Sc4GeTeSe2 in P2/m / DFT (r2SCAN) / energy above the convex hull 37 meV/atom / cohesive energy (E<sub>coh</sub>) 4.92 eV/atom / N(E<sub>F</sub>) 0.40 per eV per atom / unenhanced Sommerfeld coefficient γ 7.60 mJ/(mol K²) / density ρ 5.10 g/cc / formation enthalpy with spin-orbit coupling -1.501 eV/atom